DFT results

[DFT-r2SCAN] Cl2H2O5 [P1, no. 1]: formation energy = -0.2 eV atom⁻¹